First-principles data

r2SCAN meta-GGA predicts that Ta2Pd9Sn (P4/mmm) has an orbital-resolved DOS at E_F for Ta 5d (eV⁻¹ per Ta atom) of 1.36, an orbital-resolved DOS at E_F for Pd 4d (eV⁻¹ per Pd atom) of 0.29, an orbital-resolved DOS at E_F for Sn 5s (eV⁻¹ per Sn atom) of 0.010 and an orbital-resolved DOS at E_F for Sn 5p (eV⁻¹ per Sn atom) of 1.11.

r2SCAN meta-GGA gives Sr2RhPdAl6 (R-3m) an orbital-resolved DOS at E_F for Sr 4d (eV⁻¹ per Sr atom) of 0.36, an orbital-resolved DOS at E_F for Rh 4d (eV⁻¹ per Rh atom) of 0.43, an orbital-resolved DOS at E_F for Pd 4d (eV⁻¹ per Pd atom) of 0.093 and an orbital-resolved DOS at E_F for Al 3p (eV⁻¹ per Al atom) of 0.37.

r2SCAN meta-GGA gives La3Ni4Zn2 (C2/m) an orbital-resolved DOS at E_F for La 5d (eV⁻¹ per La atom) of 0.76, an orbital-resolved DOS at E_F for La 4f (eV⁻¹ per La atom) of 0.074, an orbital-resolved DOS at E_F for Ni 3d (eV⁻¹ per Ni atom) of 0.39 and an orbital-resolved DOS at E_F for Zn 3d (eV⁻¹ per Zn atom) of 0.014.

r2SCAN meta-GGA gives ScPtGaAl (Cmc21) an orbital-resolved DOS at E_F for Sc 3d (eV⁻¹ per Sc atom) of 0.63, an orbital-resolved DOS at E_F for Pt 5d (eV⁻¹ per Pt atom) of 0.14, an orbital-resolved DOS at E_F for Ga 4s (eV⁻¹ per Ga atom) of 0.017, an orbital-resolved DOS at E_F for Ga 4p (eV⁻¹ per Ga atom) of 0.22 and an orbital-resolved DOS at E_F for Al 3p (eV⁻¹ per Al atom) of 0.22.

r2SCAN meta-GGA gives La4RuAg2 (C2/m) an orbital-resolved DOS at E_F for La 5d (eV⁻¹ per La atom) of 1.04, an orbital-resolved DOS at E_F for La 4f (eV⁻¹ per La atom) of 0.090, an orbital-resolved DOS at E_F for Ru 4d (eV⁻¹ per Ru atom) of 0.25 and an orbital-resolved DOS at E_F for Ag 4d (eV⁻¹ per Ag atom) of 0.038.

r2SCAN meta-GGA predicts that FrCu2F6 (I41/amd) has an orbital-resolved DOS at E_F for Cu 3d (eV⁻¹ per Cu atom) of 0.32 and an orbital-resolved DOS at E_F for F 2p (eV⁻¹ per F atom) of 0.052.

r2SCAN meta-GGA gives Zr3PdCu2Al3 (P-62m) an orbital-resolved DOS at E_F for Zr 4d (eV⁻¹ per Zr atom) of 0.83, an orbital-resolved DOS at E_F for Pd 4d (eV⁻¹ per Pd atom) of 0.10, an orbital-resolved DOS at E_F for Cu 3d (eV⁻¹ per Cu atom) of 0.16 and an orbital-resolved DOS at E_F for Al 3p (eV⁻¹ per Al atom) of 0.19.

r2SCAN meta-GGA predicts that Sc3Rh2Ga4 (C2/m) has an orbital-resolved DOS at E_F for Sc 3d (eV⁻¹ per Sc atom) of 0.62, an orbital-resolved DOS at E_F for Rh 4d (eV⁻¹ per Rh atom) of 0.41, an orbital-resolved DOS at E_F for Ga 4s (eV⁻¹ per Ga atom) of 0.030 and an orbital-resolved DOS at E_F for Ga 4p (eV⁻¹ per Ga atom) of 0.36.

r2SCAN meta-GGA predicts that BaAg2 (I41/amd) has an orbital-resolved DOS at E_F for Ba 5d (eV⁻¹ per Ba atom) of 0.73 and an orbital-resolved DOS at E_F for Ag 4d (eV⁻¹ per Ag atom) of 0.028.

r2SCAN meta-GGA predicts that Y2RhPt (Pmc21) has an orbital-resolved DOS at E_F for Y 4d (eV⁻¹ per Y atom) of 0.53, an orbital-resolved DOS at E_F for Rh 4d (eV⁻¹ per Rh atom) of 0.25 and an orbital-resolved DOS at E_F for Pt 5d (eV⁻¹ per Pt atom) of 0.11.

r2SCAN meta-GGA predicts that ThSiSe (I4/mmm) has an orbital-resolved DOS at E_F for Th 6d (eV⁻¹ per Th atom) of 0.11, an orbital-resolved DOS at E_F for Th 5f (eV⁻¹ per Th atom) of 0.096, an orbital-resolved DOS at E_F for Si 3p (eV⁻¹ per Si atom) of 0.14 and an orbital-resolved DOS at E_F for Se 4p (eV⁻¹ per Se atom) of 0.022.

r2SCAN meta-GGA gives YSc2InC (P4/mmm) an orbital-resolved DOS at E_F for Y 4d (eV⁻¹ per Y atom) of 0.098, an orbital-resolved DOS at E_F for Sc 3d (eV⁻¹ per Sc atom) of 0.14, an orbital-resolved DOS at E_F for In 5s (eV⁻¹ per In atom) of 0.001, an orbital-resolved DOS at E_F for In 5p (eV⁻¹ per In atom) of 0.033 and an orbital-resolved DOS at E_F for C 2p (eV⁻¹ per C atom) of 0.004.

r2SCAN meta-GGA predicts that Fe3GaAl (R-3m) has an orbital-resolved DOS at E_F for Fe 3d (eV⁻¹ per Fe atom) of 0.54, an orbital-resolved DOS at E_F for Ga 4s (eV⁻¹ per Ga atom) of 0.035, an orbital-resolved DOS at E_F for Ga 4p (eV⁻¹ per Ga atom) of 0.30 and an orbital-resolved DOS at E_F for Al 3p (eV⁻¹ per Al atom) of 0.20.

r2SCAN meta-GGA predicts that GdCuPb (P63mc) has an orbital-resolved DOS at E_F for Gd 5d (eV⁻¹ per Gd atom) of 0.20, an orbital-resolved DOS at E_F for Gd 4f (eV⁻¹ per Gd atom) of 0.012, an orbital-resolved DOS at E_F for Cu 3d (eV⁻¹ per Cu atom) of 0.028, an orbital-resolved DOS at E_F for Pb 6s (eV⁻¹ per Pb atom) of 0.003 and an orbital-resolved DOS at E_F for Pb 6p (eV⁻¹ per Pb atom) of 0.075.

r2SCAN meta-GGA gives WPt5Zn4 (P4/mmm) an orbital-resolved DOS at E_F for W 5d (eV⁻¹ per W atom) of 0.78, an orbital-resolved DOS at E_F for Pt 5d (eV⁻¹ per Pt atom) of 0.19 and an orbital-resolved DOS at E_F for Zn 3d (eV⁻¹ per Zn atom) of 0.008.

r2SCAN meta-GGA predicts that AgZnSb (C2/m) has an orbital-resolved DOS at E_F for Ag 4d (eV⁻¹ per Ag atom) of 0.020, an orbital-resolved DOS at E_F for Zn 3d (eV⁻¹ per Zn atom) of 0.004, an orbital-resolved DOS at E_F for Sb 5s (eV⁻¹ per Sb atom) of 0.009 and an orbital-resolved DOS at E_F for Sb 5p (eV⁻¹ per Sb atom) of 0.20.

r2SCAN meta-GGA gives Cu5Sn (C2) an orbital-resolved DOS at E_F for Cu 3d (eV⁻¹ per Cu atom) of 0.090, an orbital-resolved DOS at E_F for Sn 5s (eV⁻¹ per Sn atom) of 0.078 and an orbital-resolved DOS at E_F for Sn 5p (eV⁻¹ per Sn atom) of 0.36.

r2SCAN meta-GGA gives NbW3 (P4/mmm) an orbital-resolved DOS at E_F for Nb 4d (eV⁻¹ per Nb atom) of 0.26 and an orbital-resolved DOS at E_F for W 5d (eV⁻¹ per W atom) of 0.30.

r²SCAN+rVV10 gives TlPdNpTe3 (P21/m) an orbital-resolved DOS at E_F for Te 5p (eV⁻¹ per Te atom) of 0.37.

r²SCAN+rVV10 predicts that Tb5CuBi3 (P-62m) has an orbital-resolved DOS at E_F for Tb 5d (eV⁻¹ per Tb atom) of 1.18, an orbital-resolved DOS at E_F for Cu 3d (eV⁻¹ per Cu atom) of 0.10, an orbital-resolved DOS at E_F for Bi 6s (eV⁻¹ per Bi atom) of 0.012 and an orbital-resolved DOS at E_F for Bi 6p (eV⁻¹ per Bi atom) of 0.085.

r2SCAN meta-GGA gives Nb2MoRu (P4/mmm) an orbital-resolved DOS at E_F for Nb 4d (eV⁻¹ per Nb atom) of 0.29, an orbital-resolved DOS at E_F for Mo 4d (eV⁻¹ per Mo atom) of 0.30 and an orbital-resolved DOS at E_F for Ru 4d (eV⁻¹ per Ru atom) of 0.30.

r²SCAN+rVV10 gives RhSnTe4 (C2/m) an orbital-resolved DOS at E_F for Rh 4d (eV⁻¹ per Rh atom) of 0.29, an orbital-resolved DOS at E_F for Sn 5s (eV⁻¹ per Sn atom) of 0.018, an orbital-resolved DOS at E_F for Sn 5p (eV⁻¹ per Sn atom) of 0.074, an orbital-resolved DOS at E_F for Te 5s (eV⁻¹ per Te atom) of 0.010 and an orbital-resolved DOS at E_F for Te 5p (eV⁻¹ per Te atom) of 0.59.

r2SCAN meta-GGA gives CeRuSi3 (I4mm) an orbital-resolved DOS at E_F for Ce 5d (eV⁻¹ per Ce atom) of 0.24, an orbital-resolved DOS at E_F for Ce 4f (eV⁻¹ per Ce atom) of 2.27, an orbital-resolved DOS at E_F for Ru 4d (eV⁻¹ per Ru atom) of 0.41 and an orbital-resolved DOS at E_F for Si 3p (eV⁻¹ per Si atom) of 0.19.

r2SCAN meta-GGA gives Pt5Cu6 (P1) an orbital-resolved DOS at E_F for Pt 5d (eV⁻¹ per Pt atom) of 0.80 and an orbital-resolved DOS at E_F for Cu 3d (eV⁻¹ per Cu atom) of 0.22.